Calculated properties

At the mTASK level, intermetallic Co2Al5 [R-3m, #166] (FM) shows a net magnetization of 0.26 μB/atom.

According to rVV10, P2Se [P2_1/m, #11] ((001) plane strained biaxially by +1.5%, remaining dimensions unchanged) has a lowest zone-center optical phonon frequency (negative if imaginary) of 57.99 cm^-1.

At the r2SCAN+U level, the (01-12) surface of FeIn(BO3)2 [R-3] (ending in half a plane of B2O2 over 2 O, from the bulk band edges) shows a surface ionization energy of 7.90 eV.

According to r2SCAN+rVV10, Pb3SnSe2S2 [C2/m, #12] has a computed band-gap energy of 0.23 eV.

According to HSE06 + SOC, SbAs3Se6 [P2_1/m, #11] has an undoped thermopower at 600 K with ∇T along the direction of best electrical conduction of -433 μV K⁻¹, an undoped thermopower at 900 K with ∇T along the direction of best electrical conduction of -322 μV K⁻¹, an intrinsic thermopower along the second most conductive direction at 600 K of -293 μV K⁻¹, an intrinsic thermopower along the second most conductive direction at 900 K of -192 μV K⁻¹, a thermopower S at 600 K (undoped, direction of third-highest electrical conductivity) of -346 μV K⁻¹ and a thermopower S at 900 K (undoped, direction of third-highest electrical conductivity) of -238 μV K⁻¹.

At the DFT (r2SCAN) level, the cerium cobalt phosphide Ce2Co12P7 [P-6, #174] shows a shortest Co–P bond length of 2.10 Å and a shortest Ce–P bond length of 2.88 Å.

According to DFT (r2SCAN), orthorhombic-I zirconium dioxide [Pbca, #61] has a bulk modulus of 209 GPa. In the lab, it shows a bulk modulus of 290 GPa (OI).

According to DFT (r2SCAN), Y6P2TeS3 [C2/m, #12] has a N(EF) of 0.31 per eV per atom.